DFT (PBEsol) run on AlCoSbZr6 (P-6, No. 174) finished: cell volume V = 181.0 Å³, number of formula units Z = 1, volume per atom = 20.11 Å³